Compound & Space group & Theory & Result \\
\hline
triclinic NaMo$_{2}$O$_{4}$ & #2 & r²SCAN+U & unit-cell volume (7 atoms) 95.13 Å³ \\
orthorhombic TiTe$_{3}$ & #63 & r²SCAN+rVV10 & unit-cell volume 441.9 Å³; number of atoms in the cell 16 \\
triclinic Sc$_{2}$W$_{2}$BC$_{2}$ & #1 & SevenNet-0 (machine-learned potential) & unit-cell volume 192.9 Å³; number of atoms in the cell 14 \\
ZnO & P63mc & r²SCAN+D4 & unit-cell volume (20 atoms) 234.1 Å³; volume per atom 11.70 Å³ \\
C49 HfSi$_{2}$ & #63 & PBEsol & unit-cell volume (12 atoms) 190.4 Å³ \\
hexagonal Hf$_{4}$AlAsN$_{2}$ & #187 & MS-B86bl & unit-cell volume 123.1 Å³; number of atoms in the cell 8; volume per atom 15.39 Å³ \\
Rb2Li2MgZnSe4 & C222 & PBEsol & unit-cell volume 491.4 Å³; number of formula units Z 2 \\
monoclinic Sn$_{2}$OF$_{2}$ & #12 & LDA & unit-cell volume 343.5 Å³; number of formula units Z 4 \\